r2SCAN+rVV10, averaged at 300 K predicts that NaZnF3 (space group Pnma) has a mean hole mass of 1.92 mₑ. r2SCAN+SOC predicts that electrons in SiAsTe3 (space group R-3) (remark: The undoped crystal's own electrons and holes change the coefficient by 10 μV/K or more up to 10¹⁹ per cm³ at 900 K, and the second set's often at heavier doping and lower temperature too. Those values hang on the gap, and on giving electrons and holes the same relaxation time. r2SCAN usually makes a gap too narrow. HSE06 gives these bands a gap of 0.89 eV) has a Seebeck coefficient at 300 K (doping 1e+18 per cm³) of -333 μV/K, a Seebeck coefficient at 300 K (doping 1e+19 per cm³) of -199 μV/K, a Seebeck coefficient at 300 K (doping 1e+20 per cm³) of -104 μV/K and a Seebeck coefficient at 300 K (doping 1e+21 per cm³) of -34 μV/K. PET-OMat-S (machine-learned potential) gives Ag1 B1 Hg2 S4 (space group I-4) a shear modulus (Hill average) of 18.25 GPa, a Young's modulus (Hill average) of 49.80 GPa, an elastic constant C11 of 79.83 GPa, an elastic constant C12 of 51.65 GPa, an elastic constant C13 of 51.37 GPa and an elastic constant C33 of 80.96 GPa. r²SCAN gives V12Co intermetallic (space group R-3m) a states at the Fermi level per eV per atom of its element (V 3d) of 0.74 and a states at the Fermi level per eV per atom of its element (Co 3d) of 0.70.